Within r2SCAN+U, Cd2Cr2O7 [P-1] is found to have an energy above hull of 35 meV/atom and a density of 5.19 g/cm³.

the Zr-Nb-Tc compound ZrNb₂Tc [Immm, No. 71] was studied in r2SCAN, where its density equals 8.69 g/cm³, its energy above competing phases equals 4 meV/atom, its cohesive energy equals 6.44 eV/atom and its states at Fermi level equals 0.63 per eV per atom.

La₃RhIrPdSn₃ [P6̄, No. 174] was studied in r2SCAN, where its reflectance (450 nm) equals 48 %, its reflectance (550 nm) equals 48 %, its reflectance (633 nm) equals 53 % and its reflectance (650 nm) equals 51 %.

Within r2SCAN, LaPd9Cu3 [C2/m] is found to have a mean Bader basin volume (La) of 19.6 Å³, a mean Bader basin volume (Pd) of 16.5 Å³ and a mean Bader basin volume (Cu) of 11.5 Å³.